Calculated properties

Nb6Mo3Mn [P21/m] / r²SCAN / Nb 4d partial density of states at the Fermi level per eV per Nb atom 0.66 / Mo 4d partial density of states at the Fermi level per eV per Mo atom 0.59 / Mn 3d partial density of states at the Fermi level per eV per Mn atom 0.84
LiCa2C3H [P4/mbm] / r²SCAN / effective mass of electrons 1.10 m₀